- La<sub>2</sub>Cu<sub>3</sub>InSn<sub>4</sub> (space group P-4m2): r2SCAN meta-GGA worst-axis ρ<sub>0λ</sub> 112 ×10⁻¹⁶ Ω m²